At the r2SCAN+rVV10 level, ThP2O7 in R-3 shows a cell volume V (hexagonal axes, Z = 3) of 564.6 Å³.

According to SCAN, Li2SO4·H2O in P2_1 has a cell volume V (20 atoms) of 202.4 Å³ and a volume per atom of 10.12 Å³.